## BaBeF4 (Pnma, No. 62)
DFT-r2SCAN results
second-order elastic constant C11: 107 GPa
second-order elastic constant C12: 47.6 GPa
second-order elastic constant C13: 44.4 GPa
second-order elastic constant C22: 82.2 GPa
second-order elastic constant C23: 33.9 GPa
second-order elastic constant C33: 115 GPa

## TaRu (Pmma)
DFT-r2SCAN results
bulk resistivity times mean free path along the axis where the product is largest: 44.6 ×10⁻¹⁶ Ω m²